Computed values

We ran DFT-HSE06 on SnZnBeGeP4 (space group Ama2) and found that its unit cell volume is 638.4 Å³ and its number of formula units Z is 4.

When PdZn7Cu16Si8Te16S16 (space group P2) is calculated with r2SCANh, the unit cell volume is 1401 Å³ and the number of atoms in the cell is 64.

When ZrMg2O4 (space group P4322) is calculated with DFT-r2SCAN, the unit cell volume is 330.4 Å³ and the number of formula units Z is 4.

We ran DFT-r2SCAN on Pt4NiSc (space group Cmmm) and found that its unit cell volume is 197.0 Å³ and its number of atoms in the cell is 12.

We ran r2SCAN+rVV10 on NbNa3I2F6 (space group P-3) and found that its unit cell volume is 248.5 Å³ and its number of formula units Z is 1.

When AlCrGa2O6 (space group R3) is calculated with DFT-r2SCAN, the unit cell volume (hexagonal axes, 30 atoms) is 281.2 Å³.

We ran DFT-r2SCAN on Bi2BaO4 (space group C2/m) and found that its unit cell volume is 603.1 Å³, its number of formula units Z is 4 and its volume per atom is 21.54 Å³.

We ran PET-OMat-S (machine-learned potential) on Nb7Ni (space group R-3m) and found that its unit cell volume (hexagonal axes, 48 atoms) is 837.6 Å³.

When Cu7Ge (space group Fm-3m) is calculated with WC, the unit cell volume is 381.7 Å³ and the number of atoms in the cell is 32.

When Sn2LiNaCl6 (space group R3) is calculated with PET-MAD-S 1.6 (machine-learned potential), the unit cell volume (hexagonal axes) is 847.3 Å³ and the number of atoms in the cell is 30.

When BaSbO3 (space group C2/m) is calculated with DFT (LDA), the unit cell volume (Z = 4) is 300.3 Å³.

We ran DFT-PBEsol on Mo6CoNb2 (space group C2/m) and found that its unit cell volume (18 atoms) is 275.4 Å³.